[r2SCAN+DMFT at 600 K with J = 0.78 eV and a fixed double counting] Co₃Se₄ (#12), j: 0.78, double counting: fixed, bands: r2scan, kelvin: 600: magnetic ions' share of the states at the poorer edge of the gap by DMFT, taken as 0 if there is no gap or a wide band sets it = 0.00 %
[r2SCAN+rVV10] Sb₂S₃ (#12): bulk over shear modulus = 1.96, longitudinal sound speed = 2.51 km/s, transverse sound speed = 1.39 km/s, mean sound speed = 1.54 km/s, Debye temperature = 150 K, minimum lattice thermal conductivity = 0.31 W/(m K) [experimental value: Sb2S3 (orthorhombic, Pnma): Debye temperature 310 K]
[r2SCAN] TiNiSn (Pnma): permittivity at 633 nm (ε1) = 2.8, permittivity at 633 nm (ε2) = 18
[r2SCAN] MgAl₂O₄ (#63), (130) slab, top layer MgO, then 2 O: surface energy = 1.31 J/m² [experimental value: MgAl2O4 (spinel, Fd-3m): mean surface energy 1.8 J/m² (surface enthalpy, derived indirectly, oxide melt solution calorimetry)]
[r2SCAN] Na₂Sc₂TcO₆ (#12): energy above hull = 37 meV/atom, cohesive energy = 5.75 eV/atom, density = 3.97 g/cm³
[HSE06] SrMgZnGa₂ (#119), (100) slab, 8.7 Å film: calculated band gap = 0.00 eV
[r2SCAN] RuGa2 (Fddd): static dielectric constant = 62.9
[r2SCAN with spin–orbit coupling] Au₃SbS₃ (#161): undoped conductivity over relaxation time (900 K) = 0.0012 ×10¹⁸ per Ω m s
[r2SCAN] Ti₆InGa (#200) (remark: metallic, and in good metals electrons carry most of the heat): minimum lattice thermal conductivity = 1.0 W/(m K)
[PBEsol+U] Na₂MnSnSe₄ (#82): largest spin moment on one atom = 4.459 μB
[r2SCAN+rVV10] MgZnTe2 (I-42d): formation energy = -0.77 eV per atom
[LAK] Ti₂CO (#123): calculated band gap = 0.00 eV
[r2SCAN+rVV10] CsAuBr6 (P-1): elastic constant (C11) = 14.7 GPa, elastic constant (C12) = 8.0 GPa, elastic constant (C13) = 14.2 GPa, elastic constant (C22) = 21.4 GPa, elastic constant (C23) = 9.5 GPa, elastic constant (C33) = 25.6 GPa
[r2SCAN+rVV10 shifted to the HSE06 gap] Cd₂GeSiAs₄ (#82): refractive index at 589 nm (across c) = 4.33, refractive index at 589 nm (along c) = 4.48
[r2SCAN+SOC] VMo₂ (#139): density of states within about 0.2 eV of the Fermi level = 0.482 states/eV per atom, mean Fermi velocity = 7.057 10⁵ m/s
[r2SCAN] YGe₂ (#8): nearest neighbours (Ge–Ge) = 2.53 Å, nearest neighbours (Y–Ge) = 2.91 Å
[r2SCAN+rVV10] Fe₂PdS₄ (#13): density = 3.94 g/cm³, energy above competing phases = 116 meV/atom, cohesive energy = 4.22 eV/atom, states at Fermi level = 0.17 per eV per atom
[r2SCAN] Li₂MgPd₄Al (#166): plasma frequency = 5.66 eV, rms Fermi velocity = 6.92 ×10⁵ m/s, resistivity times mean free path = 13.2 ×10⁻¹⁶ Ω m², lowest plasma frequency = 5.63 eV, highest plasma frequency = 5.70 eV, resistivity times mean free path along best axis = 13.1 ×10⁻¹⁶ Ω m²
[MACE-MPA-0 (machine-learned potential)] WIr₃Co₂ (#12): volume = 13.7 Å³ per atom
[DD-RSH-CAM] C₂H₆N₄Se₂ (#14), +1% biaxial strain in the (001) plane: calculated smallest direct gap = 3.021 eV
[isotropic Eliashberg theory in PBEsol] Zr₂Nb₄In (#139): superconducting temperature by isotropic Eliashberg theory = 9.8 K
[r2SCAN] KRuS₃ (#166) (remark: doubtful: two programs disagree under PBEsol): refractive index at 589 nm = 2.383
[r2SCAN+rVV10] RbKHg₂As₂ (#164), at 300 K: frequency below which heat is carried in 100 nm grains (50%) = 43 cm-1, frequency below which heat is carried in 100 nm grains (90%) = 173 cm-1
[r2SCAN+rVV10] Tl2SnTeO6 (P-31c), 119Sn Mössbauer spectrum: isomer shift against CaSnO3 or SnO2 (Sn) = 0.18 mm/s, quadrupole splitting (Sn) = -0.48 mm/s, field gradient Vzz (Sn) = 5.84 ×10²¹ V/m², field gradient's asymmetry (Sn) = 0.00